First-principles data

According to r2SCAN, GaCuPdIr (F-43m, no. 216) has a bulk modulus of 215 GPa.